Simulation summary

monoclinic LiAs (space group No. 14) was studied in r²SCAN, where its compression modulus equals 34 GPa.

hexagonal Mg4Zn3 (space group No. 176) was studied in MACE-MPA-0 (machine-learned potential), where its compression modulus equals 42 GPa.

tetragonal Hf7ZrO16 (space group No. 119) was studied in r²SCAN, where its compression modulus equals 200 GPa.

Within r²SCAN, monoclinic CoRuP2 (space group No. 11) is found to have a compression modulus of 209 GPa.

monoclinic Zr4GaGe3 (space group No. 6) was studied in r²SCAN, where its compression modulus equals 130 GPa.

Within PET-MAD-S 1.6 (machine-learned potential), Ba2Sr2SSe3 (space group Pmmm) is found to have a compression modulus of 43 GPa.

Nb2CoPd (space group P4/mmm) was studied in r²SCAN, where its compression modulus equals 193 GPa.

β-NaSn was studied in r²SCAN, where its compression modulus equals 19 GPa.

Within r²SCAN, Mg3Be8Al6Ge2N16 (space group C2/m) is found to have a compression modulus of 185 GPa.

Within r²SCAN, Ba2RhO4 (space group I41/acd) is found to have a compression modulus of 116 GPa.

hexagonal GdNiAl (space group No. 189) was studied in r²SCAN, where its compression modulus equals 94 GPa.

trigonal ScPd2Mg2 (space group No. 164) was studied in PET-OMAD-S (machine-learned potential), where its compression modulus equals 80 GPa.

Within PBEsol, LiZnPtSn (space group F-43m) is found to have a compression modulus of 109 GPa.

orthorhombic CsVOF3 (space group No. 55) was studied in r²SCAN, where its compression modulus equals 34 GPa.

Ti15MnC15H (space group R-3m) was studied in r²SCAN, where its compression modulus equals 248 GPa.

Within r²SCAN, trigonal HfAl4Si2C6 (space group No. 164) is found to have a compression modulus of 194 GPa.

Within r2SCAN+rVV10, Ag2ZnSiS4 (space group I-4) is found to have a compression modulus of 71 GPa.

orthorhombic Mg4ZnSe5 (space group No. 36) was studied in r2SCAN+rVV10, where its compression modulus equals 54 GPa.

Within r2SCAN+rVV10, hexagonal Sr3(BO3)P (space group No. 194) is found to have a compression modulus of 63 GPa.

Within r²SCAN, MgNb3Ir4 (space group P4/mmm) is found to have a compression modulus of 219 GPa.

AgHg2InSe3S (space group Cm) was studied in PET-OMat-S+D3(BJ) (machine-learned potential), where its compression modulus equals 47 GPa.

As measured, CaCO3 (calcite, R-3c) has a bulk modulus of 76.8 GPa (isotropic polycrystalline average). Within r²SCAN, CaCO3-IIIb (space group No. 2) is found to have a compression modulus of 68 GPa.

rhombohedral NaTlI2 (space group No. 160) was studied in PBEsol, where its compression modulus equals 17 GPa.

Within r²SCAN, PrZn2 (space group Imma) is found to have a compression modulus of 56 GPa.

orthorhombic Ni5Ir3 (space group No. 65) was studied in r²SCAN, where its compression modulus equals 260 GPa.

orthorhombic Mg3Pd4Au (space group No. 47) was studied in r²SCAN, where its compression modulus equals 122 GPa.

FrRbK2Br3Cl (space group Pm) was studied in PBEsol, where its compression modulus equals 15 GPa.

Within r²SCAN, tetragonal BeMg3S4 (space group No. 121) is found to have a compression modulus of 69 GPa.

tetragonal Hf2WSi2 (space group No. 127) was studied in r²SCAN, where its compression modulus equals 191 GPa.

Within r2SCAN+rVV10, K2Zn13Te14 (space group P-4m2) is found to have a compression modulus of 46 GPa.

hexagonal AuNbS2 (space group No. 194) was studied in r²SCAN, where its compression modulus equals 115 GPa.

Within r²SCAN, orthorhombic YbOsB2 (space group No. 62) is found to have a compression modulus of 212 GPa.